Calculated properties

With r2SCAN meta-GGA, we obtain for Ba2TiO4 in C2/m (temperature: 200) a lattice thermal conductivity in its best direction at 200 K by the Boltzmann equation in r2SCAN of 2.28 W/(m K), a lattice thermal conductivity in its worst direction at 200 K by the Boltzmann equation in r2SCAN of 1.63 W/(m K), a ratio of the best direction's lattice thermal conductivity to the worst's at 200 K by the Boltzmann equation in r2SCAN of 1.40 and a mean lattice thermal conductivity with one isotope of each element at 200 K by the Boltzmann equation in r2SCAN of 1.88 W/(m K).